{"formula": "Fe6PtNi", "sg": "I4/mmm", "xc": "PBEsol+DMFT", "Sommerfeld constant [mJ/(mol K²)]": 147.28}
{"formula": "copper monosulfide (CuS)", "sg": "F-43m, cubic", "xc": "PBEsol+DMFT", "Sommerfeld constant [mJ/(mol K²)]": 3.870}
{"formula": "WV2", "sg": "Fd-3m", "case": "on the lattice of TaV2", "xc": "PBEsol+DMFT", "Sommerfeld constant [mJ/(mol K²)]": 4.518}
{"formula": "TiRhCoCd", "sg": "F-43m, cubic", "xc": "PBEsol+DMFT", "Sommerfeld constant [mJ/(mol K²)]": 2.544}
{"formula": "cobalt diselenide (CoSe2)", "case": "slab cut parallel to the (001) plane, film thickness ~10 Å", "xc": "PBEsol+DMFT", "Sommerfeld constant [mJ/(mol K²)]": 10.161}
{"formula": "BaLaNiO4", "sg": "I4mm, tetragonal", "xc": "PBEsol+DMFT", "Sommerfeld constant [mJ/(mol K²)]": 7.658}
{"formula": "Co2Ni3", "sg": "I4/mmm", "case": "on the lattice of Rh2Ni3", "xc": "PBEsol+DMFT", "Sommerfeld constant [mJ/(mol K²)]": 191.55}
{"formula": "D0a TaNi3", "case": "uniaxial [100] strain of -1%", "xc": "PBEsol+DMFT", "Sommerfeld constant [mJ/(mol K²)]": 6.564}